Calculated properties

ScIn2Se4 (R-3m) by r2SCAN+rVV10 → formation energy relative to the convex hull 107 meV atom⁻¹, E_coh per atom 3.93 eV atom⁻¹, DOS(E_F) 0.53 per eV per atom, unrenormalized Sommerfeld coefficient γ_0 8.68 mJ/(mol K²), ρ_calc 5.12 g/cm^3
PtUSe4 (P2/m) by r2SCAN+rVV10 → formation energy relative to the convex hull 110 meV atom⁻¹, E_coh per atom 4.69 eV atom⁻¹, DOS(E_F) 0.41 per eV per atom, unrenormalized Sommerfeld coefficient γ_0 5.82 mJ/(mol K²), ρ_calc 8.45 g/cm^3, ΔH_f (incl. SOC) -0.872 eV atom⁻¹
Zr2B (R-3m) by r²SCAN → formation energy relative to the convex hull 32 meV atom⁻¹, E_coh per atom 6.36 eV atom⁻¹, DOS(E_F) 0.53 per eV per atom, unrenormalized Sommerfeld coefficient γ_0 3.78 mJ/(mol K²), ρ_calc 6.28 g/cm^3
Fe5Rh6Ge (P2/m) by r²SCAN → formation energy relative to the convex hull 5 meV atom⁻¹, E_coh per atom 5.28 eV atom⁻¹, DOS(E_F) 0.31 per eV per atom, unrenormalized Sommerfeld coefficient γ_0 8.9 mJ/(mol K²), ρ_calc 10 g/cm^3
Pd2Te2Se (P2_1/m) by r²SCAN → formation energy relative to the convex hull 50 meV atom⁻¹, E_coh per atom 3.36 eV atom⁻¹, DOS(E_F) 0.47 per eV per atom, unrenormalized Sommerfeld coefficient γ_0 5.55 mJ/(mol K²), ρ_calc 7.94 g/cm^3, ΔH_f (incl. SOC) -0.302 eV atom⁻¹
Zr3TaC4 (Cmmm) by r²SCAN → formation energy relative to the convex hull 1 meV atom⁻¹, E_coh per atom 7.89 eV atom⁻¹, DOS(E_F) 0.19 per eV per atom, unrenormalized Sommerfeld coefficient γ_0 3.60 mJ/(mol K²), ρ_calc 8.35 g/cm^3, ΔH_f (incl. SOC) -0.957 eV atom⁻¹
Ba2Sr3Sb3 (P6_3/mcm) by r2SCAN+rVV10 → formation energy relative to the convex hull 20 meV atom⁻¹, E_coh per atom 3.55 eV atom⁻¹, DOS(E_F) 0.13 per eV per atom, unrenormalized Sommerfeld coefficient γ_0 2.48 mJ/(mol K²), ρ_calc 4.79 g/cm^3, ΔH_f (incl. SOC) -1.220 eV atom⁻¹
CaAu2Ga2 (P4/nmm) by r²SCAN → formation energy relative to the convex hull 0.0 meV atom⁻¹, E_coh per atom 3.53 eV atom⁻¹, DOS(E_F) 0.36 per eV per atom, unrenormalized Sommerfeld coefficient γ_0 4.30 mJ/(mol K²), ρ_calc 9.40 g/cm^3, ΔH_f (incl. SOC) -0.626 eV atom⁻¹
BaCa2Ag9 (R-3m) by r²SCAN → formation energy relative to the convex hull 16 meV atom⁻¹, E_coh per atom 2.89 eV atom⁻¹, DOS(E_F) 0.35 per eV per atom, unrenormalized Sommerfeld coefficient γ_0 9.8 mJ/(mol K²), ρ_calc 7.38 g/cm^3
CrRhIr6 (P4/mmm) by r²SCAN → formation energy relative to the convex hull 18 meV atom⁻¹, E_coh per atom 6.58 eV atom⁻¹, DOS(E_F) 0.80 per eV per atom, unrenormalized Sommerfeld coefficient γ_0 15.12 mJ/(mol K²), ρ_calc 19.48 g/cm^3, ΔH_f (incl. SOC) -0.129 eV atom⁻¹
Ba2AgTeO6 (Fm-3m) by r²SCAN → formation energy relative to the convex hull 7 meV atom⁻¹, E_coh per atom 4.50 eV atom⁻¹, DOS(E_F) 0.28 per eV per atom, unrenormalized Sommerfeld coefficient γ_0 6.7 mJ/(mol K²), ρ_calc 6.91 g/cm^3, ΔH_f (incl. SOC) -1.866 eV atom⁻¹
Ba2Mg3AlSn4 (P-4m2) by r²SCAN → formation energy relative to the convex hull 37 meV atom⁻¹, E_coh per atom 3.09 eV atom⁻¹, DOS(E_F) 0.19 per eV per atom, unrenormalized Sommerfeld coefficient γ_0 4.5 mJ/(mol K²), ρ_calc 4.91 g/cm^3, ΔH_f (incl. SOC) -0.503 eV atom⁻¹
Na2Os2O7 (Imma) by r²SCAN → formation energy relative to the convex hull 0.0 meV atom⁻¹, E_coh per atom 4.88 eV atom⁻¹, DOS(E_F) 0.21 per eV per atom, unrenormalized Sommerfeld coefficient γ_0 5.5 mJ/(mol K²), ρ_calc 6.66 g/cm^3, ΔH_f (incl. SOC) -1.405 eV atom⁻¹
Ba2Ni5Sn4 (C2/m) by r²SCAN → formation energy relative to the convex hull 67 meV atom⁻¹, E_coh per atom 4.01 eV atom⁻¹, DOS(E_F) 0.61 per eV per atom, unrenormalized Sommerfeld coefficient γ_0 15.7 mJ/(mol K²), ρ_calc 7.02 g/cm^3, ΔH_f (incl. SOC) -0.339 eV atom⁻¹
SrInIrO6 (P-31c) by r²SCAN → formation energy relative to the convex hull 111 meV atom⁻¹, E_coh per atom 4.65 eV atom⁻¹, DOS(E_F) 0.50 per eV per atom, unrenormalized Sommerfeld coefficient γ_0 10.62 mJ/(mol K²), ρ_calc 6.17 g/cm^3, ΔH_f (incl. SOC) -1.507 eV atom⁻¹
MgPd4Ag4 (I4/mmm) by r²SCAN → formation energy relative to the convex hull 55 meV atom⁻¹, E_coh per atom 3.48 eV atom⁻¹, DOS(E_F) 0.30 per eV per atom, unrenormalized Sommerfeld coefficient γ_0 6.39 mJ/(mol K²), ρ_calc 10.15 g/cm^3